DFT results

HgCd3Te4 (space group I-42m) | r²SCAN and r²SCAN+rVV10 | static dielectric constant ε0 13
NaGa(SO4)2 (space group C2/m) | r2SCAN meta-GGA | electron density-of-states effective mass 0.72 mₑ | CB effective density of states at 300 K 1.5e+19 cm^-3 | energy separation to the next conduction band 2.34 eV | hole effective mass mh* 2.2 mₑ | density of states effective mass of holes 2.9 mₑ | effective density of states at the valence band edge at 300 K 1.2e+20 cm^-3
tetragonal AlGaAs2(100) [zincblende (110)]/tetragonal ZnGa2Te4(100) | r²SCAN+rVV10 | work of separation 0.39 J/m² | smallest cross-interface atomic separation 2.58 Å | interface dipole barrier -0.17 eV
tetragonal BaS3(001) covered by tetragonal SnO2(100) | r²SCAN+rVV10 with HSE06 band edges | VBO (film − the substrate) -1.88 eV | CBO (film − the substrate) -1.48 eV
hexagonal Tb(10-10)/cubic BaZrO3(100) | r²SCAN+rVV10 (remark: this method failed a lab check: work of separation) | work of separation 1.64 J/m²
Ca4AsPO (space group I4mm), Li incorporated on the Ca sublattice, Wyckoff 4b, (x, y, z) = (0, 0.5, 0.17) | DD-RSH-CAM | (0/-) level relative to the valence band maximum 0.02 eV | (0/-) level's depth below the conduction band minimum 2.32 eV
Sc2GeC (space group P63/mmc) | r2SCAN meta-GGA | bulk modulus 109 GPa
YAlC (space group Cmcm) | r²SCAN+rVV10 | electric field gradient Vzz at C -0.96 ×10²¹ V/m² | EFG asymmetry parameter η at the C site 0.77
1T-SiTe2 (space group P-3m1) | r2SCAN meta-GGA | root-mean-square Fermi speed ⟨v_F²⟩^(1/2) 5.15 10⁵ m/s | a-axis plasma frequency 4.12 eV | plasma energy along the b direction 4.12 eV | ħω_p,c 2.23 eV
NaTl2CaCl5 (space group Cmc21) | r²SCAN+rVV10 | average volume per atom 28 Å³ per atom
alpha-Al2O3 (space group R-3c), C on Al's site next to Ti on Al's site | HSE06 hybrid DFT (remark: C_Al–Ti_Al(-1) has rearranged away from the named sites) | metastable (-/2-) level relative to the valence band maximum 6.22 eV | metastable (-/2-) level's depth below the conduction band minimum 1.89 eV
CaCe3V4O16 (space group P-4m2) | HSE06 hybrid DFT | calculated energy gap for one spin direction 4.33 eV
Cs2CuI8 (space group P-1) | r²SCAN+rVV10 | ΔEf -0.7 eV atom⁻¹
CePmO2Te (space group I4mm) | r2SCAN meta-GGA | ΔEf -3.2 eV atom⁻¹
C2H6Zn (space group P21/c) | DSH | calculated VBM–CBM gap 7.2 eV
HfOsAs (space group P-62m), (10-10) surface, 11.3 Å film | DFT (PBEsol) (remark: doubtful: the cells may differ in a second way, such as a distortion that only some of them made, so their differences needn't come from the stated change) | N(E) within ~0.2 eV of EF 0.505 states/eV per atom